{"formula": "monoclinic Pb₂Ge₃C", "sg": "Cm", "case": "at 2 GPa", "xc": "r²SCAN", "density of states within about 0.2 eV of the Fermi level [states/eV per atom]": 0.112}
{"formula": "triclinic Mn₂Fe₃Sn(PO₄)₆", "sg": "P1", "xc": "r2SCAN+U", "density [g/cm³]": 3.61}
{"formula": "a-Si–Ba–O–N (29.6 at.% Si, 11.5 at.% Ba, 35.3 at.% O and 23.6 at.% N)", "xc": "r2SCAN+rVV10", "remark": "a learned potential made the glass", "harmonic heat capacity (500 K) [J/(g K)]": 0.615, "harmonic heat capacity (600 K) [J/(g K)]": 0.650}
{"formula": "tetragonal Ca₄Pd", "sg": "I4₁/amd", "xc": "r²SCAN", "quadrupole coupling size (Pd) [MHz]": 116, "highest NQR line (Pd) [MHz]": 34.9}